Calculated properties

- Mo4S5TeSe2 [Pm]: GFN1-xTB (tight binding) (remark: doubtful: it relaxed to a cell whose proportions differ from the given one's by over 8%) conventional cell volume 223.9 Å³, number of formula units Z 1, volume per atom 18.66 Å³